Calculated properties

Au$_{6}$Sr$_{3}$Ge$_{2}$Si [P-3m1, #164]
functional: r2SCAN
maximum ρλ over the transport axes: 26.1 ×10⁻¹⁶ Ω m²

Bi4O4Se3 [Amm2], electrons
functional: HSE06 + SOC
Seebeck coefficient α for a doping density of 1e+18/cm³ at 600 K: -552 μV/K
Seebeck coefficient α for a doping density of 1e+19/cm³ at 600 K: -371 μV/K
Seebeck coefficient α for a doping density of 1e+20/cm³ at 600 K: -188 μV/K
Seebeck coefficient α for a doping density of 1e+21/cm³ at 600 K: -65 μV/K

InLuFr$_{2}$I$_{6}$ [Fm-3m, #225]
functional: r²SCAN+rVV10 shifted to the HSE06 gap
direct absorption edge (α = 10 μm⁻¹): 4.01 eV
direct absorption coefficient at 589 nm: 0.00 per μm
ideal PCE at 0.5 μm absorber thickness (direct transitions only): 3.7 %

MnP-type nickel monogermanide(001), spin-restricted
functional: r2SCAN
workfunction: 4.6 eV

Ni2Ga [P63/mmc], (10-10) surface, ending in half a plane of Ni over NiGa
functional: r2SCAN
surface energy γ: 2.1 J/m^2

CuNi$_{2}$ [Immm, #71], double counting: fixed, bands: pbesol, kelvin: 600
functional: PBEsol+DMFT at 600 K with a fixed double counting, paramagnetic
paramagnetic DMFT band gap: 0.0 eV
ratio of the DMFT effective mass to the band mass: 1.99
electronic specific heat coefficient γ per formula unit from dynamical mean-field theory: 35.7 mJ/(mol K²)
maximum persistent local moment μ$_{loc}$ (one Cartesian component, paramagnetic DMFT): 0.28 μ_B
max. local √⟨m_z²⟩ (DMFT): 1.01 μ_B

Ir$_{2}$Sr$_{2}$O$_{7}$ [Fd-3m, #227], neutral v$_\text{Ir}$ defect, 44 atoms per supercell, pure elements as reference
functional: r2SCAN
remark: doubtful
defect formation energy: 4.8 eV

Ta$_{3}$AlN$_{6}$ [R3, #146]
functional: r2SCAN
total magnetic moment per atom: 0.0 μB/atom

LaFeWO6 [Pc]
functional: r²SCAN+U
electron effective mass at 12° from c*: 2.1 m_0
effective electron mass at 12° to the a direction: 2.7 m_0
electron effective mass along the b axis: 3.4 m_0

tetragonal CsAuBr3 perovskite, -0.8% biaxial strain in the (001) plane
functional: PBEsol
volume: 32 Å3/atom

C$_{16}$H$_{4}$F$_{10}$N$_{4}$ [P-1, #2]
functional: r²SCAN+rVV10
energy above the convex hull: 212 meV/atom
cohesive energy per atom: 5.37 eV/atom
density: 2.10 g cm⁻³

La2BiCuS5 [Pnma]
functional: r2SCAN
Cu quadrupolar coupling constant C$_{Q}$ (absolute value): 12.3 MHz
highest ν$_{NQR}$(Cu): 6.84 MHz